Computed values

r2SCAN+rVV10 gives S4 Sn1 Zr1 in Pmn21 a volume of the unit cell of 279.1 Å³, a number of formula units Z of 2 and a volume per atom of 23.26 Å³.